Compound	Space group	Functional	Result
Ir5Cd2SiB2	P4/mbm, No. 127	r2SCAN	unit-cell volume 263.8 Å³; number of atoms in the cell 20
InAg2Sn4	C2/m, No. 12	HSE06	volume of the unit cell 353.2 Å³; number of atoms in the cell 14
Zr4CN	I-4m2, No. 119	N12	conventional cell volume (Z = 2) 196.2 Å³
Zn3S2Te	P3m1	LDA	unit cell volume 126.5 Å³; number of formula units Z 1
AlGa3S2Se4	Cm	r2SCAN	volume of the conventional unit cell (20 atoms) 551.5 Å³
La2HfN2O2	P-6m2	PBE	volume of the conventional unit cell 114.0 Å³; number of formula units Z 1; volume per atom 16.28 Å³
TiSnS4	Cmmm, No. 65	PBE	unit cell volume 268.0 Å³; number of atoms in the cell 12; volume per atom 22.33 Å³
Mn2Bi3	Ibam, No. 72	r2SCAN	unit cell volume (Z = 4) 523.8 Å³
1T-SnSe2	-	vdW-DF-cx	unit cell volume (Z = 1) 77.07 Å³
Ag2TiWO6	R3, No. 146	PBE	cell volume V (hexagonal axes) 361.1 Å³; number of atoms in the cell 30
InAg4Cd2Sn	R-3m, No. 166	LDA	cell volume V (hexagonal axes) 448.1 Å³; number of atoms in the cell 24
PtBr2Cl2	Cmmm, No. 65	r2SCAN+rVV10	unit cell volume 241.6 Å³; number of formula units Z 2